DFT results

CdZn2S3 in I-4m2
functional: LDA
bulk modulus K: 80 GPa

SnPbGe10 in Cm
functional: PBEsol
bulk modulus K: 58 GPa

NiNbO4 in C2/m
functional: r2SCAN
bulk modulus K: 171 GPa

Y5SnS4 in I4/m
functional: MACE-MPA-0 (machine-learned potential)
bulk modulus K: 77 GPa

CoNi3 in I4/mmm
functional: EAM (force field)
bulk modulus K: 180 GPa

Ta2W4Nb in R-3m
functional: HSE06
bulk modulus K: 269 GPa

Tl2SmCl5 in Pnma
functional: r2SCAN+rVV10
bulk modulus K: 27 GPa

CsSc4FeIrTe2 in P4/mmm
functional: r2SCAN
bulk modulus K: 36 GPa

ZrPtGe in F-43m
functional: r2SCAN
bulk modulus K: 157 GPa

In2Al4As3Sb3 in Cm
functional: PET-OMat-S (machine-learned potential)
bulk modulus K: 51 GPa

PdAg7 in Fm-3m
functional: r2SCAN+rVV10
bulk modulus K: 122 GPa

HfRuGe in P-62m
functional: r2SCAN
bulk modulus K: 203 GPa

Ti2AgAl3 in P3m1
functional: HSE06
bulk modulus K: 104 GPa

InAl4N3As2 in I-4m2
functional: HSE06
bulk modulus K: 129 GPa

AuBe5-type ZrNi5 in F-43m
functional: r2SCAN
bulk modulus K: 197 GPa

EuTl2 in P63/mmc
functional: r2SCAN
bulk modulus K: 37 GPa